Simulation summary

| Compound | Symmetry | Theory | Result |
|---|---|---|---|
| Tl3LaPu2Se6 | C2/m | r2SCAN+rVV10 | mean Bader basin volume (Tl) 31.6 Å³; mean Bader basin volume (La) 22.1 Å³; mean Bader basin volume (Pu) 21.8 Å³; mean Bader basin volume (Se) 34.2 Å³ |
| Ga2Pd9Nb | P4/mmm | r²SCAN | mean Bader basin volume (Nb) 12.4 Å³; mean Bader basin volume (Pd) 15.7 Å³; mean Bader basin volume (Ga) 12.3 Å³ |
| ZnMg2O3 | Cmc2_1 | r²SCAN | mean Bader basin volume (Mg) 5.0 Å³; mean Bader basin volume (Zn) 10.8 Å³; mean Bader basin volume (O) 16.7 Å³ |
| Al12Pt7La2 | P-6 | r²SCAN | mean Bader basin volume (La) 21.2 Å³; mean Bader basin volume (Pt) 33.5 Å³; mean Bader basin volume (Al) 7.1 Å³ |
| LaNi4Sn2 | I4/mcm | r²SCAN | mean Bader basin volume (La) 22.0 Å³; mean Bader basin volume (Ni) 13.7 Å³; mean Bader basin volume (Sn) 20.1 Å³ |
| Sn2GeS4 | P21/c | r2SCAN+rVV10 | mean Bader basin volume (Sn) 24.5 Å³; mean Bader basin volume (Ge) 12.7 Å³; mean Bader basin volume (S) 28.3 Å³ |
| AlTiV2O6 | R3 | r2SCAN+U | mean Bader basin volume (Al) 3.3 Å³; mean Bader basin volume (Ti) 7.1 Å³; mean Bader basin volume (V) 8.4 Å³; mean Bader basin volume (O) 11.9 Å³ |
| ZrP5 | P2_1/m | r²SCAN | mean Bader basin volume (Zr) 14.8 Å³; mean Bader basin volume (P) 18.8 Å³ |
| In3Au2PdSc3 | P-62m | r²SCAN | mean Bader basin volume (Sc) 11.8 Å³; mean Bader basin volume (Pd) 21.7 Å³; mean Bader basin volume (Au) 28.3 Å³; mean Bader basin volume (In) 21.8 Å³ |
| NiCoV6 | Pm-3 | r²SCAN | mean Bader basin volume (V) 11.2 Å³; mean Bader basin volume (Co) 16.1 Å³; mean Bader basin volume (Ni) 15.7 Å³ |
| Rh2Co5 | C2/c | r²SCAN | mean Bader basin volume (Co) 10.6 Å³; mean Bader basin volume (Rh) 14.8 Å³ |
| C14H15NOS | Pc | r2SCAN+rVV10 | mean Bader basin volume (C) 10.6 Å³; mean Bader basin volume (H) 5.9 Å³; mean Bader basin volume (O) 15.7 Å³; mean Bader basin volume (N) 15.5 Å³; mean Bader basin volume (S) 27.6 Å³ |
| BiPdBa | P6_3/mmc | r2SCAN+rVV10 | mean Bader basin volume (Ba) 28.7 Å³; mean Bader basin volume (Pd) 28.1 Å³; mean Bader basin volume (Bi) 36.8 Å³ |
| YPSe4 | P2_1/c | r2SCAN+rVV10 | mean Bader basin volume (Y) 15.4 Å³; mean Bader basin volume (P) 14.4 Å³; mean Bader basin volume (Se) 33.0 Å³ |
| Ti3Mn5B2 | P4/mbm | r²SCAN | mean Bader basin volume (Ti) 10.3 Å³; mean Bader basin volume (Mn) 13.5 Å³; mean Bader basin volume (B) 10.3 Å³ |
| Pd4Mg7Ca3 | C2/m | r²SCAN | mean Bader basin volume (Ca) 15.3 Å³; mean Bader basin volume (Mg) 10.4 Å³; mean Bader basin volume (Pd) 46.9 Å³ |
| Co3LaGe2 | P6_3/mmc | r²SCAN | mean Bader basin volume (La) 22.7 Å³; mean Bader basin volume (Co) 12.9 Å³; mean Bader basin volume (Ge) 19.1 Å³ |
| PtPdLa2Sb2 | P3m1 | r2SCAN+rVV10 | mean Bader basin volume (La) 22.1 Å³; mean Bader basin volume (Pd) 23.5 Å³; mean Bader basin volume (Pt) 26.7 Å³; mean Bader basin volume (Sb) 28.1 Å³ |
| Ca3H5Cl | Cmcm | r²SCAN | mean Bader basin volume (Ca) 13.3 Å³; mean Bader basin volume (H) 10.9 Å³; mean Bader basin volume (Cl) 29.1 Å³ |
| SnS (tin(II) sulfide) | Cmcm | r2SCAN+rVV10 | mean Bader basin volume (Sn) 30.5 Å³; mean Bader basin volume (S) 29.4 Å³ |
| SnSbF6 | Fm-3m | r²SCAN | mean Bader basin volume (Sn) 13.8 Å³; mean Bader basin volume (Sb) 15.5 Å³; mean Bader basin volume (F) 17.6 Å³ |
| SbXeF7 | P2_1/c | r2SCAN+rVV10 | mean Bader basin volume (Sb) 8.3 Å³; mean Bader basin volume (Xe) 30.7 Å³; mean Bader basin volume (F) 15.8 Å³ |
| ordered Sr0.1875Ca0.8125 | Amm2 | r²SCAN | mean Bader basin volume (Sr) 34.1 Å³; mean Bader basin volume (Ca) 48.1 Å³ |
| PbBa2B2S6 | C2/m | r2SCAN+rVV10 | mean Bader basin volume (Ba) 27.1 Å³; mean Bader basin volume (Pb) 24.1 Å³; mean Bader basin volume (B) 4.5 Å³; mean Bader basin volume (S) 30.5 Å³ |